r2SCAN with spin–orbit coupling predicts that mobile holes (h⁺) in indium(III) selenide (space group No. 164) (remark: The undoped crystal's own electrons and holes change the coefficient by 10 μV/K or more up to 10¹⁸ per cm³ at 300 K, up to 10²⁰ at 600 K and up to 10²⁰ at 900 K, and the second set's often at heavier doping and lower temperature too. Those values, of which some even have their sign reversed, hang on the gap, and on giving electrons and holes the same relaxation time. r2SCAN usually makes a gap too narrow. HSE06 gives these bands a gap of 0.60 eV) has a maximum power factor per unit relaxation time (PF/τ) at 300 K of 44 ×10¹⁰ W/(m K² s), a maximum power factor per unit relaxation time (PF/τ) at 600 K of 84 ×10¹⁰ W/(m K² s) and a maximum power factor per unit relaxation time (PF/τ) at 900 K of 110 ×10¹⁰ W/(m K² s).
r2SCAN with spin–orbit coupling predicts that free carriers (electrons) in Ni2In-type strontium fluoride has a maximum PF/τ at 900 K with a Seebeck coefficient of at least 100 μV/K in magnitude of 17 ×10¹⁰ W/(m K² s).
HSE06 with spin–orbit coupling gives free carriers (electrons) in alpha-PbO2-type tin dioxide (space group No. 60) a maximum power factor per unit relaxation time (PF/τ) at 300 K of 2.0 ×10¹⁰ W/(m K² s), a maximum power factor per unit relaxation time (PF/τ) at 600 K of 5.4 ×10¹⁰ W/(m K² s) and a maximum power factor per unit relaxation time (PF/τ) at 900 K of 9.7 ×10¹⁰ W/(m K² s).
HSE06 with spin–orbit coupling predicts that free carriers (electrons) in gamma-barium pentafluoroaluminate has a maximum power factor per unit relaxation time (PF/τ) at 600 K of 8.1 ×10¹⁰ W/(m K² s) and a maximum power factor per unit relaxation time (PF/τ) at 900 K of 14 ×10¹⁰ W/(m K² s).
r2SCAN with spin–orbit coupling predicts that free carriers (electrons) in RbSb2(PO4)(SO4)2 (space group No. 2) has a maximum power factor per unit relaxation time (PF/τ) at 300 K of 6.9 ×10¹⁰ W/(m K² s), a maximum power factor per unit relaxation time (PF/τ) at 600 K of 13 ×10¹⁰ W/(m K² s) and a maximum power factor per unit relaxation time (PF/τ) at 900 K of 16 ×10¹⁰ W/(m K² s).
r2SCAN with spin–orbit coupling gives mobile holes (h⁺) in CaCuSF (space group No. 129) a maximum power factor per unit relaxation time (PF/τ) at 300 K of 17 ×10¹⁰ W/(m K² s), a maximum power factor per unit relaxation time (PF/τ) at 600 K of 30 ×10¹⁰ W/(m K² s) and a maximum power factor per unit relaxation time (PF/τ) at 900 K of 38 ×10¹⁰ W/(m K² s).
HSE06 with spin–orbit coupling predicts that mobile holes (h⁺) in AgCuAl2Te4 (space group No. 82) has a maximum power factor per unit relaxation time (PF/τ) at 300 K of 6.1 ×10¹⁰ W/(m K² s), a maximum power factor per unit relaxation time (PF/τ) at 600 K of 20 ×10¹⁰ W/(m K² s) and a maximum power factor per unit relaxation time (PF/τ) at 900 K of 36 ×10¹⁰ W/(m K² s).
r2SCAN with spin–orbit coupling predicts that mobile holes (h⁺) in NaCuTe (space group No. 129) has a maximum power factor per unit relaxation time (PF/τ) at 300 K of 7.6 ×10¹⁰ W/(m K² s), a maximum power factor per unit relaxation time (PF/τ) at 600 K of 24 ×10¹⁰ W/(m K² s) and a maximum power factor per unit relaxation time (PF/τ) at 900 K of 43 ×10¹⁰ W/(m K² s).